Computed values

ScRh6Ge4 (P-6m2) was studied in r2SCAN meta-GGA, where its L* value equals 77, its CIELAB a* equals -1, its CIELAB b* equals 3 and its chroma in the CIE L*a*b* colour space equals 3.
Within r2SCAN meta-GGA, HfCo2 (P63/mmc) is found to have a maximum on-site magnetic moment of 1.55 μB, a magnetisation μ_0M of 0.65 T, an abs(P(E_F)) of 47 % and a lowest energy among non-FM spin configurations, referenced to FM of 10 meV per magnetic atom.
Within r²SCAN+rVV10, TlAcI4 (C2/m) is found to have a V_zz at the Tl nucleus of 7.30 ×10²¹ V/m², a (V_xx − V_yy)/V_zz at the Tl site of 0.12, a V_zz at the Ac nucleus of -16.3 ×10²¹ V/m² and a (V_xx − V_yy)/V_zz at the Ac site of 0.76.
NaMo3Te3 (P6_3/m) was studied in r²SCAN+rVV10, where its net magnetization equals 0.00 μ_B/atom.
Mn6Si (R-3m) was studied in r²SCAN+rVV10 (remark: doubtful: the run may have ended in a false, metastable or unconverged electronic or spin state), where its volume per atom equals 14.2 Å3/atom.
Within PET-OMAD-S (machine-learned potential), Pd6AlSb (Amm2) is found to have a bulk modulus of 170 GPa.
Be2SnSiSb2As2 (P1) was studied in HSE06 hybrid DFT, where its directional harmonic mean hole mass ⟨1/m_h*⟩⁻¹ equals 0.181 m0 and its mixing enthalpy with respect to I-4 Be2SnSiAs4 and I-4 Be2SnSiSb4 equals 18.94 meV atom⁻¹.
Ni4IrPt4 (I4/mmm) was studied in r2SCAN meta-GGA, where its bulk modulus equals 244 GPa.
Within r2SCAN meta-GGA, FrCu2F6 (I4_1/amd) is found to have a mean net atomic charge of Fr from Bader analysis of 0.96 e, a mean net atomic charge of Cu from Bader analysis of 1.63 e and a mean net atomic charge of F from Bader analysis of -0.70 e.
Within r²SCAN+rVV10 shifted to the HSE06 gap, NbSe2Br2 (C2/m) is found to have a theoretical blueshift of the absorption onset from the bandgap of 0.10 eV, an E_onset (direct absorption, α = 10/μm) of 3.21 eV, a direct contribution to the absorption coefficient at 589 nm of 2.0 per μm and a η_max of an ideal 0.5 μm thick solar cell (direct transitions only) of 20.5 %.
Within r²SCAN+rVV10 shifted to the HSE06 gap, C7H6AuCl3N2 (Cc) is found to have a refractive index at 51° from [001] at a wavelength of 589 nm of 1.89, a principal refractive index at 589 nm (26° from a) of 2.16 and an index of refraction along b at a wavelength of 589 nm of 2.26.
Within r2SCAN meta-GGA, Mg3Ni2Fe7O15F (R3m) (remark: the magnetic order is undecided) is found to have a net magnetization of 0.54 μ_B/atom.
La4Zn3Ge (P4/mmm) was studied in r2SCAN meta-GGA, where its plasma frequency ω_p equals 2.59 eV, its rms band velocity at the Fermi level equals 2.71 ×10⁵ m/s, its ρλ equals 22.6 ×10⁻¹⁶ Ω m², its minimum unscreened plasma frequency equals 2.35 eV, its maximum plasma energy ħω_p equals 2.70 eV and its figure of merit ρλ along the optimal transport axis equals 20.5 ×10⁻¹⁶ Ω m².
Within r2SCAN meta-GGA, the (011) surface plane of phase III TlNO3 (O-terminated, with N and O beneath) is found to have an outward displacement of the outermost O atoms relative to the slab centre of -0.22 Å.
Within r2SCAN meta-GGA, SrIr3Si7 (R-3c) (remark: metallic, and in good metals electrons carry most of the heat) is found to have a bulk-to-shear modulus ratio of 1.66, a longitudinal wave speed c_L of 6.07 km/s, a transverse speed of sound of 3.51 km/s, an average sound velocity of 3.89 km/s, a characteristic Debye temperature Θ of 464 K and a minimum lattice contribution to the thermal conductivity of 1.2 W/m·K.
Within r2SCAN meta-GGA, U3Pt3Sn4 (I-43d) is found to have a maximum local spin magnetic moment μ_spin within a sphere of 2.33 μB, a mean spin splitting ⟨ΔE_s⟩ of the filled bands (topmost 1 eV) of 0.020 eV, an avg. spin splitting (CBM to CBM + 1 eV) of 0.036 eV, a maximum current spin polarization of 19 % and a stabilization energy of the best altermagnetic state over the best competing magnetic state of 4.8 meV per magnetic atom.
Within r2SCAN meta-GGA, YRh2Sb2 (P4/nmm) is found to have a per-atom electron population of the occupied Y(4d) states of 2.0, a DOS-weighted average of E − E_F over occupied Y 4d states of -2.39 eV, a per-atom electron population of the occupied Rh(4d) states of 8.5, a DOS-weighted average of E − E_F over occupied Rh 4d states of -2.86 eV, a per-atom electron population of the occupied Sb(5s) states of 1.5 and a DOS-weighted average of E − E_F over occupied Sb 5s states of -10.44 eV.
CdZn4S2Se3 (Imm2) (-1% equibiaxial strain in (100)) was studied in BLYP+U, where its theoretical smallest valence-to-conduction band gap at the same k-point equals 1.440 eV.
Within r2SCAN meta-GGA, PbScO2F (P4mm) is found to have a V_zz at the O nucleus of 2.58 ×10²¹ V/m², a (V_xx − V_yy)/V_zz at the O site of 0.85, an unsigned quadrupole coupling constant (QCC) of O of 1.60 MHz, a highest zero-field quadrupole resonance frequency of the O nuclei of 0.433 MHz, a V_zz at the F nucleus of 4.14 ×10²¹ V/m² and a (V_xx − V_yy)/V_zz at the F site of 0.00.
Within r2SCAN meta-GGA, ordered Sn0.5Si0.5F3 (C2/c) is found to have a constant-volume specific heat capacity at 298 K of 0.594 J g⁻¹ K⁻¹.
Within r2SCAN meta-GGA, La2MgHfO6 (P2_1/c) is found to have a nearest-neighbour bond length d(Hf–O) of 2.07 Å, a nearest-neighbour bond length d(Mg–O) of 2.10 Å and a nearest-neighbour bond length d(La–O) of 2.39 Å.
Within r2SCAN meta-GGA, the (101) surface of YTh2MnC3 (P4/mmm) is found to have a workfunction of 2.95 eV.
Within r²SCAN+rVV10, BaBi2Sb (P4/mmm) is found to have a Ba 5d partial density of states at the Fermi level per eV per Ba atom of 0.25, a Bi 6s partial density of states at the Fermi level per eV per Bi atom of 0.032, a Bi 6p partial density of states at the Fermi level per eV per Bi atom of 0.53, a Sb 5s partial density of states at the Fermi level per eV per Sb atom of 0.045 and a Sb 5p partial density of states at the Fermi level per eV per Sb atom of 0.52.
Within r²SCAN with HSE06 band edges, an oxygen interstitial in pseudowollastonite-type BaGeO3 (in the growth environment that most promotes this defect) is found to have a ΔE_f(q = +1) with the Fermi energy at the VBM of 0.96 eV, a ΔE_f(q = 0) with the Fermi energy at the VBM of 2.25 eV, a ΔE_f(q = -1) with the Fermi energy at the VBM of 5.60 eV and a ΔE_f(q = -2) with the Fermi energy at the VBM of 7.66 eV.
ZrPt5 (Cmmm) was studied in EAM (force field), where its volume per atom equals 16.5 Å3/atom.
MnSnSe4 (C2/m) was studied in r²SCAN+rVV10, where its Mn atomic magnetic moment μ(Mn) equals 3.35 μB.
Within LAK, Cu2AuSbSe4 (I-42m) (remark: doubtful: it includes the strain energy of another functional's geometry) is found to have a mixing enthalpy with respect to I-42m Cu3SbSe4 and I-42m Au3SbSe4 of -0.483 meV atom⁻¹.
TaVSi2As2 (P4mm) was studied in PET-OMAD-S (machine-learned potential), where its E_form equals -0.55 eV/atom.
Within r2SCAN meta-GGA, La2Al3Ge (P-6m2) is found to have a ⟨V_Bader⟩(La) of 24.7 Å^3, a ⟨V_Bader⟩(Al) of 18.7 Å^3 and a ⟨V_Bader⟩(Ge) of 33.3 Å^3.
Within r²SCAN+rVV10, RbNbCl6 (C2/c) is found to have a hole mass along an axis tilted 19° from [101] of 4.6 m0, a hole mass along an axis tilted 18° from [10−1] of 7.4 m0 and a b-axis hole effective mass of 8.9 m0.
Sb substituting for Nb (3-fold site) in Ba5Nb4O15 (P-3m1) (1 in 4) was studied in r2SCAN meta-GGA, where its a equals 5.807 Å, its lattice parameter c equals 11.86 Å, its mean distance between the dopant and its 3 nearest neighbours equals 1.903 Å and its relative variation of the volume per atom equals 0.239 %.
PtCuZn (P3m1) was studied in r2SCAN meta-GGA, where its width of the hyperbolic region equals 0.00 eV and its average imaginary part of the interband relative permittivity (800–2500 nm) equals 16.